Computed values

With DFT (PBEsol), we obtain for MnFe3Pt2Ni2 in Pmmm a unit-cell volume of 99.01 Å³ and a number of atoms in the cell of 8.
With r2SCAN+U, we obtain for Cu2Pd2O3 in I41/amd a unit-cell volume of 368.5 Å³, a number of formula units Z of 4 and a volume per atom of 13.16 Å³.
With DFT (PBE), we obtain for TaNbC2 in P4/mmm a unit-cell volume of 44.90 Å³ and a number of formula units Z of 1.
With DFT (PBEsol), we obtain for Hg6S3Se2Te in P31m a unit-cell volume (Z = 1) of 335.3 Å³ and a volume per atom of 27.94 Å³.
With HISS, we obtain for FrRbAg2Te2 in C2/m a unit-cell volume of 443.6 Å³ and a number of atoms in the cell of 12.
Calculations on α-cristobalite SiO2 in P41212 with Tersoff (force field) yield a unit-cell volume of 183.7 Å³ and a number of atoms in the cell of 12.
Calculations on NbWRuNi5 in Pmm2 with DFT (r2SCAN) yield a unit-cell volume (8 atoms) of 98.65 Å³.
Calculations on SrMg2P2O8 in R3m with SevenNet-l3i5 (machine-learned potential) yield a unit-cell volume (hexagonal axes) of 449.4 Å³ and a number of formula units Z of 3.
With rVV10, we obtain for Ba3InS4Cl in I4/mcm a unit-cell volume of 1028 Å³ and a number of atoms in the cell of 36.
With DFT (r2SCAN), we obtain for V5Cr in Cmmm a unit-cell volume of 156.4 Å³, a number of atoms in the cell of 12 and a volume per atom of 13.03 Å³.
Calculations on InAlAsSb in P3m1 with DFT (r2SCAN) yield a unit-cell volume of 115.6 Å³ and a number of atoms in the cell of 4.
Calculations on Ba3BiO3Br3 in R3m with HSEsol yield a unit-cell volume (hexagonal axes, Z = 3) of 831.6 Å³.